{"formula": "Cu3Au8", "sg": "C2/m", "xc": "DFT-r2SCAN", "E above hull [meV per atom]": 21, "energy of cohesion [eV atom⁻¹]": 3.57, "Fermi-level density of states [per eV per atom]": 0.28, "bare electronic specific heat coefficient γ [mJ/(mol K²)]": 7.3, "ρ [g cm⁻³]": 16.63, "formation energy with SOC [eV atom⁻¹]": -0.026}
{"formula": "WRh2Pd4", "sg": "C2/m", "xc": "DFT-r2SCAN", "E above hull [meV per atom]": 62, "energy of cohesion [eV atom⁻¹]": 5.13, "Fermi-level density of states [per eV per atom]": 0.69, "bare electronic specific heat coefficient γ [mJ/(mol K²)]": 11.41, "ρ [g cm⁻³]": 13.28, "formation energy with SOC [eV atom⁻¹]": -0.086}
{"formula": "CaAuIn", "sg": "P63/mmc", "xc": "DFT-r2SCAN", "E above hull [meV per atom]": 43, "energy of cohesion [eV atom⁻¹]": 3.36, "Fermi-level density of states [per eV per atom]": 0.42, "bare electronic specific heat coefficient γ [mJ/(mol K²)]": 2.94, "ρ [g cm⁻³]": 8.22, "formation energy with SOC [eV atom⁻¹]": -0.739}
{"formula": "CaInGe", "sg": "P-62m", "xc": "DFT-r2SCAN", "E above hull [meV per atom]": 63, "energy of cohesion [eV atom⁻¹]": 3.30, "Fermi-level density of states [per eV per atom]": 0.37, "bare electronic specific heat coefficient γ [mJ/(mol K²)]": 2.64, "ρ [g cm⁻³]": 5.14}
{"formula": "Y2Co2B2CN", "sg": "P4mm", "xc": "DFT-r2SCAN", "E above hull [meV per atom]": 35, "energy of cohesion [eV atom⁻¹]": 6.11, "Fermi-level density of states [per eV per atom]": 0.42, "bare electronic specific heat coefficient γ [mJ/(mol K²)]": 7.92, "ρ [g cm⁻³]": 6.15}
{"formula": "La2CuZn", "sg": "P4/mmm", "xc": "DFT-r2SCAN", "E above hull [meV per atom]": 43, "energy of cohesion [eV atom⁻¹]": 3.51, "Fermi-level density of states [per eV per atom]": 1.06, "bare electronic specific heat coefficient γ [mJ/(mol K²)]": 10.04, "ρ [g cm⁻³]": 6.64}
{"formula": "TaVGaC", "sg": "P-3m1", "xc": "DFT-r2SCAN", "E above hull [meV per atom]": 27, "energy of cohesion [eV atom⁻¹]": 6.33, "Fermi-level density of states [per eV per atom]": 0.48, "bare electronic specific heat coefficient γ [mJ/(mol K²)]": 4.52, "ρ [g cm⁻³]": 9.97, "formation energy with SOC [eV atom⁻¹]": -0.558}
{"formula": "Sc4AlSnN", "sg": "Cmcm", "xc": "DFT-r2SCAN", "E above hull [meV per atom]": 88, "energy of cohesion [eV atom⁻¹]": 4.97, "Fermi-level density of states [per eV per atom]": 0.08, "bare electronic specific heat coefficient γ [mJ/(mol K²)]": 1.40, "ρ [g cm⁻³]": 4.02, "formation energy with SOC [eV atom⁻¹]": -1.001}
{"formula": "Sc2Mg2Cu2AuZn", "sg": "P-4m2", "xc": "DFT-r2SCAN", "E above hull [meV per atom]": 37, "energy of cohesion [eV atom⁻¹]": 3.40, "Fermi-level density of states [per eV per atom]": 0.54, "bare electronic specific heat coefficient γ [mJ/(mol K²)]": 10.24, "ρ [g cm⁻³]": 6.46, "formation energy with SOC [eV atom⁻¹]": -0.391}
{"formula": "Sc2InGe2", "sg": "P4/mbm", "xc": "DFT-r2SCAN", "E above hull [meV per atom]": 70, "energy of cohesion [eV atom⁻¹]": 4.29, "Fermi-level density of states [per eV per atom]": 0.53, "bare electronic specific heat coefficient γ [mJ/(mol K²)]": 6.30, "ρ [g cm⁻³]": 5.88}
{"formula": "Au5Zn4Sn", "sg": "P4/mmm", "xc": "DFT-r2SCAN", "E above hull [meV per atom]": 67, "energy of cohesion [eV atom⁻¹]": 2.77, "Fermi-level density of states [per eV per atom]": 0.26, "bare electronic specific heat coefficient γ [mJ/(mol K²)]": 6.0, "ρ [g cm⁻³]": 13.45, "formation energy with SOC [eV atom⁻¹]": -0.146}
{"formula": "CoIr3", "sg": "Pm-3m", "xc": "DFT-r2SCAN", "E above hull [meV per atom]": 42, "energy of cohesion [eV atom⁻¹]": 6.48, "Fermi-level density of states [per eV per atom]": 0.90, "bare electronic specific heat coefficient γ [mJ/(mol K²)]": 8.52, "ρ [g cm⁻³]": 19.49, "formation energy with SOC [eV atom⁻¹]": 0.032}
{"formula": "ZrRhGa", "sg": "Pnma", "xc": "DFT-r2SCAN", "E above hull [meV per atom]": 26, "energy of cohesion [eV atom⁻¹]": 5.53, "Fermi-level density of states [per eV per atom]": 0.46, "bare electronic specific heat coefficient γ [mJ/(mol K²)]": 3.24, "ρ [g cm⁻³]": 8.60}
{"formula": "TaMoTe4", "sg": "Pm", "xc": "r2SCAN+rVV10", "E above hull [meV per atom]": 22, "energy of cohesion [eV atom⁻¹]": 4.40, "Fermi-level density of states [per eV per atom]": 0.50, "bare electronic specific heat coefficient γ [mJ/(mol K²)]": 7.08, "ρ [g cm⁻³]": 8.34, "formation energy with SOC [eV atom⁻¹]": -0.340}
{"formula": "Ba2AgZn3", "sg": "Cm", "xc": "DFT-r2SCAN", "E above hull [meV per atom]": 41, "energy of cohesion [eV atom⁻¹]": 2.10, "Fermi-level density of states [per eV per atom]": 0.76, "bare electronic specific heat coefficient γ [mJ/(mol K²)]": 10.74, "ρ [g cm⁻³]": 6.07}
{"formula": "TiTaB3", "sg": "Cmcm", "xc": "DFT-r2SCAN", "E above hull [meV per atom]": 16, "energy of cohesion [eV atom⁻¹]": 7.25, "Fermi-level density of states [per eV per atom]": 0.15, "bare electronic specific heat coefficient γ [mJ/(mol K²)]": 1.70, "ρ [g cm⁻³]": 9.02, "formation energy with SOC [eV atom⁻¹]": -1.008}